Calculated properties

| crystal | space group | system | method | remark | result |
|---|---|---|---|---|---|
| AlMg3B8 | P6/mmm | - | r²SCAN | - | average DOS within approximately ±0.4 eV of the Fermi level 0.167 states/eV per atom; G_H 135.9 GPa; E_VRH 320.2 GPa; c11 512.6 GPa; c12 60.79 GPa; c13 12.48 GPa |
| Pm-3m Ca3PN(100) on I4/mmm Rb2HgO2(001) | - | - | r2SCAN+rVV10 | - | separation work 0.61 J m-2; shortest nearest-neighbor distance across the interface 2.29 Å; interfacial dipole 2.26 eV |
| PbNb7Zr2 | R-3m | - | r²SCAN | - | Allen-Dynes logarithmic average frequency ω_ln calculated with the r2SCAN functional 10.2 meV; defect-free London length λ_L with the r2SCAN functional 90 nm; r2SCAN superconducting coherence length in the clean limit 16 nm; Fermi-surface variation of the superconducting energy gap Δ calculated with r2SCAN 19 %; λ⟨ω²⟩ (r2SCAN) 241 meV²; defect-free depairing current density j_dp 76 MA/cm² |
| Ti3Sn | Pm-3m | Rh substituting for Ti, 1 in 24 | BEEF-vdW | - | average DOS within approximately ±0.4 eV of the Fermi level 1.484 states/eV per atom |
| Co3ScGeC | P6/mmm | - | r²SCAN | - | V_zz at the Co nucleus 1.51 ×10²¹ V/m²; EFG asymmetry parameter η at the Co site 0.46; abs(C_Q) for Co 15.3 MHz; position of the highest-frequency peak in the cobalt NQR spectrum 3.21 MHz; V_zz at the Ge nucleus -13.4 ×10²¹ V/m²; EFG asymmetry parameter η at the Ge site 0.00 |
| AgBaAsSe3 | P2_1/m | - | r²SCAN | - | ΔE_f -0.84 eV atom⁻¹ |
| amorphous Ga2O3 | - | B on Ga's site, mean over sites | HSE | this method failed its lab check; a learned potential made the glass; the carrier often lies away from the defect | ε(0/+1) − E_v 0.89 eV; E_c − ε(0/+1) 2.86 eV |
| Cr2CdS4 thiospinel | - | - | r²SCAN | - | conduction-band density-of-states effective mass 0.20 m0; effective DOS N_c (T = 300 K) 2.2e+18 per cm³; energy difference from the first conduction band to the next with the same spin 0.46 eV; energy of the opposite-spin conduction band minimum above the CBM 0.26 eV; effective mass (holes) 3.3 m0; valence band DOS mass 9.3 m0 |
| SnZrSe3S | Pmn2_1 | - | r2SCAN+rVV10 | - | mean atomic volume 25.8 Å3/atom |
| CoCrSe2 | P-31m | - | GGA-PBEsol | doubtful | ΔE_f -0.21 eV atom⁻¹ |
| C2H8Br3CdN | P2_1/c | - | r2SCAN+rVV10 | - | stiffness matrix element C11 16.7 GPa; stiffness matrix element C12 10.7 GPa; stiffness matrix element C13 13.5 GPa; stiffness matrix element C22 17.1 GPa; stiffness matrix element C23 10.7 GPa; stiffness matrix element C33 40.9 GPa |
| AlGaCaSe4 | P4/nbm | - | r2SCAN+rVV10 | - | abs(C_Q) for Ga 5.56 MHz; position of the highest-frequency peak in the gallium NQR spectrum 2.78 MHz; V_zz at the Al nucleus -0.65 ×10²¹ V/m²; EFG asymmetry parameter η at the Al site 0.00; abs(C_Q) for Al 2.32 MHz; position of the highest-frequency peak in the aluminum NQR spectrum 0.695 MHz |
| In2GaN3 | P-3m1 | +0.75% uniaxial strain along [0001] | PET-OMat-S+D3(BJ) (machine-learned potential) | - | strain energy E_s 0.704 meV/atom; uniaxial stress σ (positive in tension) 2.583 GPa |
| Pu2CeLi3Se6 | C2/m | - | r²SCAN | - | net spin moment 0.00 Bohr magnetons per atom |
| Cs4P3 | Cmcm | - | r2SCAN+rVV10 | - | energy above hull (E_hull) 1 meV/atom; cohesive energy (E_coh) 2.52 eV atom⁻¹; theoretical density 4.06 g/cm³ |
| Nb2CdBa3O9 | P-3m1 | - | r²SCAN | - | theoretical density 6.49 g/cm³; decomposition energy (negative if stable) -40 meV/atom; cohesive energy (E_coh) 6.01 eV atom⁻¹ |
| ordered Cd0.25Zn0.75S | P-43m | - | r²SCAN | - | c_v at 298 K 0.415 J/(g K) |
| ScInIrO6 | P-31c | at 600 K | r²SCAN | - | cubic anharmonic force as a percentage of the harmonic force at classical thermal displacements 21; four-phonon percentage of the total scattering rate of heat-carrying phonons 9; coherences' conductivity κ_C as a percentage of total lattice thermal conductivity 10 |
| HfSbAs | P4/nmm | - | r²SCAN | - | As 4s orbital occupancy per atom 1.6; centroid of the occupied As 4s PDOS (E_F = 0) -11.41 eV; As 4p orbital occupancy per atom 3.4; centroid of the occupied As 4p PDOS (E_F = 0) -4.08 eV |
| Co2Rh3Ir3 | Immm | 193Ir Mössbauer spectrum | r²SCAN | - | site-averaged isomer shift δ_IS (rel. to Ir metal) 0.55 mm/s |
| PdAu2Te4 | Imma | - | r2SCAN+rVV10 | - | mean Bader charge on palladium atoms -0.12 e; mean Bader charge on gold atoms -0.26 e; mean Bader charge on tellurium atoms 0.16 e |
| SnAu2BaSe4 | I222 | - | TASK | - | calculated E_g (direct) 1.507 eV |
| BaTiP2O8 | P-3m1 | - | r2SCAN+D3(BJ)-ATM | doubtful | conduction-band effective mass 1.28 m0 |
| Co4MnY | F-43m | - | revTPSS | - | theoretical density 7.82 g/cm³; DOS at the Fermi level 1.22 per eV per atom |
| CuPd3Zr8 | P4/mmm | - | r²SCAN | - | bulk modulus 125 GPa |
| Hg0.0625Mg0.9375S0.125Se0.875/InP on InP(110) | - | - | HSE06 with spin–orbit coupling | this method failed a lab check: barrier for electrons | conduction band offset (InP relative to Hg0.0625Mg0.9375S0.125Se0.875) -0.616 eV |
| C2H6Se2 | Fdd2 | - | r2SCAN+D4 | - | lattice energy 59.8 kJ/mol |
| ordered Mg0.25Zn0.75O | Cmmm | -2.4% uniaxial strain along [100] | vdW-DF-cx | - | strain energy E_s 3.733 meV/atom; uniaxial stress σ (positive in tension) -5.737 GPa |
| CdN2H6Br2 | C2/m | - | r2SCAN+rVV10 | - | conduction-band density-of-states effective mass 0.34 m0; effective DOS N_c (T = 300 K) 4.9e+18 per cm³; ΔE to next CB 2.24 eV; effective mass (holes) 1.9 m0; valence band DOS mass 5.6 m0; effective density of states for holes at room temperature 3.4e+20 per cm³ |
| TiSiO4 | Cmmm | - | SevenNet-l3i5 (machine-learned potential) | without LO-TO splitting | ω_max(Γ) 794 cm-1 |
| Sn2Ti4N | Pbam | - | r²SCAN | - | abs. cross section per particle volume (small sphere in water, 400–700 nm) 16 μm²/μm³; abs. cross section per particle volume (small sphere in water, 700–1350 nm) 4.8 μm²/μm³ |
| C2H2Cl4 | P2_1/c | at 0.5 GPa | r2SCAN+D3(BJ) | - | calculated E_g (direct) 5.449 eV |